TiMn₄Al (space group F4̄3m, no. 216); DFT-PBEsol; unit cell volume 286.0 Å³; number of formula units Z 4
Zn₂Ni₃FeO₈ (space group C2/m, no. 12); DFT-r2SCAN; unit cell volume 280.0 Å³; number of atoms in the cell 28; volume per atom 10.00 Å³
Sr₂MnGe₂O₇ (space group P4̄2₁m, no. 113); r²SCAN+U; unit cell volume (Z = 2) 366.0 Å³
In₂AlGaSe₄ (space group C2, no. 5); AM05 (remark: doubtful: it relaxed to a cell whose proportions differ from the given one's by over 8%); unit cell volume 512.3 Å³; number of formula units Z 2
CdZn₃Se₂Te₂ (space group Cm, no. 8); DFT-PBEsol; unit cell volume 424.3 Å³; number of atoms in the cell 16
ScU4N5 (space group I4/mmm); DFT-r2SCAN; unit cell volume (Z = 2) 281.4 Å³
HfSeTe (space group P3m1, no. 156); DFT (LDA); unit cell volume 77.02 Å³; number of formula units Z 1
MoW₃Te₈ (space group P6̄m2, no. 187); r²SCAN+rVV10; unit cell volume 339.5 Å³; number of formula units Z 1
Y₂Ga₃N₅ (space group R3̄m, no. 166); AM05; unit cell volume (hexagonal axes) 339.9 Å³; number of atoms in the cell 30
LiCu2TaSe4 (space group P-42m); DFT-r2SCAN; unit cell volume 200.3 Å³; number of atoms in the cell 8
Ni₃Rh₅Pt (space group Imm2, no. 44); DFT-PBEsol; unit cell volume (Z = 2) 229.0 Å³
CsAgSe₄ (space group P2₁2₁2₁, no. 19); r²SCAN+rVV10; unit cell volume (24 atoms) 720.0 Å³
NbAg₄ (space group I4/m, no. 87); PET-OMAD-S (machine-learned potential); unit cell volume 167.2 Å³; number of atoms in the cell 10
MgFe2O3 (space group C2/m); PET-OMat-S (machine-learned potential) (remark: not the ground state; doubtful); unit cell volume 124.1 Å³; number of formula units Z 2
LaAgMg2F8 (space group I4/mmm); DFT-r2SCAN; unit cell volume 302.6 Å³; number of formula units Z 2; volume per atom 12.61 Å³
NaSrNiF₆ (space group P3̄1c, no. 163); PBE+U; unit cell volume 270.7 Å³; number of formula units Z 2
Ag₂HgSnTeS₃ (space group Cm, no. 8); r²SCAN+rVV10; unit cell volume (16 atoms) 416.8 Å³; volume per atom 26.05 Å³
Sr₃TeO₆ (space group P2₁/c, no. 14); DFT-r2SCAN; unit cell volume (Z = 2) 298.0 Å³; volume per atom 14.90 Å³
MgZnO2 (space group R-3m); MACE-MPA-0 (machine-learned potential); unit cell volume (hexagonal axes) 118.8 Å³; number of formula units Z 3
GaCl (space group C2/m, no. 12); r²SCAN+D3(BJ); unit cell volume 214.4 Å³; number of atoms in the cell 8
ReSTe (space group P63mc); vdW-DF; unit cell volume 139.9 Å³; number of formula units Z 2; volume per atom 23.32 Å³
HfMn₂Ni₉ (space group P4/mmm, no. 123); DFT-PBEsol; unit cell volume 136.2 Å³; number of atoms in the cell 12
CuAg₂InP₂O₈ (space group C2/m, no. 12); DFT-PBEsol; unit cell volume (28 atoms) 338.9 Å³
Ru₅Ni₃ (space group Pmm2, no. 25); PET-OMat-S (machine-learned potential); unit cell volume (Z = 1) 102.4 Å³